DFT results

Q: What does HSE06 with spin–orbit coupling give for holes in ZnInGaTe2Se2 (C2)?
A: The highest power factor normalised by the relaxation time at 300 K with a Seebeck coefficient of magnitude no less than 100 microvolts per K is 3.6 ×10¹⁰ W/(m K² s) and the highest power factor normalised by the relaxation time at 600 K with a Seebeck coefficient of magnitude no less than 100 microvolts per K is 22 ×10¹⁰ W/(m K² s).

Q: What does r2SCAN+rVV10 give for Ni3Ge(111) grown on TmAu(111)?
A: The ideal work of separation (W_sep) is 3.03 J/m^2, the minimum interfacial distance is 2.59 Å and the work function difference (Ni3Ge minus TmAu) is 1.38 eV.

Task: estimate the r2SCAN+U result for Cu2FeGeS4 (I-42m).
Answer: net spin moment 0.00 μB per atom

Task: estimate the r2SCAN shifted to the HSE06 gap result for Rb4RhO4 (I4/m).
Answer: refractive index extrapolated to infinite wavelength 1.94, ε_inf 3.76, real part of the complex refractive index at 589 nm 2.06, double refraction at long wavelengths 0.332, birefringence (λ = 589 nm) 0.434 and energy at which direct absorption first reaches 1 per micrometre 2.70 eV

Q: What does DFT-r2SCAN give for Bi4Ti3O12 (Aea2)?
A: The pressure coefficient dω/dp of the highest optical phonon is 6.5 cm-1/GPa, the Gruneisen parameter of the highest phonon mode is 0.64 and the bulk modulus is 83 GPa.

Task: estimate the DFT-r2SCAN result for La3Pt2Si3 (Cmcm).
Answer: unscreened free-electron (Drude) plasma energy 2.20 eV, lowest of the three principal unscreened plasma energies 1.53 eV, lowest-energy plasmon 13.93 eV, solar absorptance of an opaque sample 51 %, visible light transmission (VLT) through a 10 nm film 34 % and hyperbolic bandwidth 0.00 eV

Task: estimate the DFT-r2SCAN result for YScZnGa (F-43m).
Answer: calculated band gap Eg 0.00 eV

Task: estimate the DFT-r2SCAN result for double perovskite Ba2ErRuO6.
Answer: Vzz at the Ba nucleus 0.181 ×10²¹ V/m², asymmetry parameter η of the Ba EFG tensor 0.00, magnitude of e²qQ/h at the Ba site 1.03 MHz, highest nuclear quadrupole resonance frequency of barium 0.516 MHz, Vzz at the Ru nucleus 0.00 ×10²¹ V/m² and Vzz at the O nucleus 5.31 ×10²¹ V/m²

Q: What does DFT-r2SCAN give for La3YNi2Ti2O12 (P-1)?
A: The calculated smallest direct band-gap energy Eg,dir is 1.70 eV and the calculated Eg^SOC is 1.69 eV.

Task: estimate the r2SCAN+U+rVV10 result for CoMnO4 (Pmc21) (at 600 K).
Answer: median vg (heat carriers, highest-κ direction) 4.5 km s⁻¹ and median lifetime of heat-carrying phonons along the direction of highest thermal conductivity 5.3 ps

Q: What does PBEsol with spin–orbit coupling give for TaIrGa (P-62m)?
A: The energy of the highest-frequency phonon mode is 30 meV.

Task: estimate the r2SCAN+rVV10 result for RhGeTe3 (R-3) (at 300 K).
Answer: median mean free path of heat-carrying phonons 180 nm, median group speed of heat-conducting phonon modes 2.3 km s⁻¹ and median lifetime of heat-carrying phonons 78 ps

Q: What does HSE06+BSE give for Al2Se2ClBr (Cm)?
A: The Eb^exc of the direct-exciton ground state is 1.051 eV and the index of refraction n at a wavelength of 589 nm accounting for electron-hole attraction is 2.092.

Task: estimate the r2SCAN+U result for CoHPO4·H2O (R-3).
Answer: mean atomic volume 9.4 Å3/atom

Q: What does r2SCAN+rVV10, against HSE06's band edges give for a H interstitial defect (H_{i}) in CuHgBeAlTe4 (P2221)?
A: The deepest defect transition level, from the nearer of the VBM and CBM is 0.38 eV, the donor ionization energy is 1.38 eV, the defect acceptor level above the valence band edge is 0.38 eV and the defect formation energy of interstitial hydrogen in the +1 charge state for EF at the top of the valence band is 1.35 eV.

Q: What does DFT-r2SCAN give for ZnGeTeO6 (P312)?
A: The 3d orbital population per Zn atom (occupied states) is 10, the occupied Zn 3d band center relative to the valence band maximum is -3.83 eV, the 4s orbital population per Ge atom (occupied states) is 0.6, the occupied Ge 4s band center relative to the valence band maximum is -7.56 eV, the 4p orbital population per Ge atom (occupied states) is 0.9 and the occupied Ge 4p band center relative to the valence band maximum is -4.48 eV.